Calculated properties

CoPt3 (No. 221) by optB86b-vdW+SOC -> total magnetic moment 2.73 μB per formula unit
GaSe (No. 45) by r2SCAN+rVV10 -> total magnetic moment 0.00 μB per formula unit
VTeCl3OF4 (Cm) by r2SCAN+rVV10 -> total magnetic moment 0.00 μB per formula unit
CuSe (No. 216) by r2SCAN+rVV10 -> total magnetic moment 0.00 μB per formula unit
CoPtF6 (No. 163) by r2SCAN+rVV10 -> total magnetic moment 3.00 μB per formula unit
PbPd4Te3 (No. 44) by r2SCAN meta-GGA -> total magnetic moment 0.00 μB per formula unit
SrLaVO4 (No. 39) by r2SCAN meta-GGA (remark: another spin order may be lower) -> total magnetic moment 2.00 μB per formula unit
MnCo5 (P-62m) by r2SCAN meta-GGA -> total magnetic moment 12.53 μB per formula unit
Sc2Mn2CSi2 (No. 139) by HSE06 hybrid DFT (remark: other calculations of this phase find no net moment) -> total magnetic moment 8.04 μB per formula unit
CoIr2Ge4 (C2/m) by r2SCAN meta-GGA (remark: another spin order may be lower) -> total magnetic moment 0.59 μB per formula unit
skutterudite IrAs3 by r2SCAN meta-GGA -> total magnetic moment 0.00 μB per formula unit
BaDy2CoO5 (No. 71) by r2SCAN+U (remark: 4f moments left out) -> total magnetic moment 0.00 μB per formula unit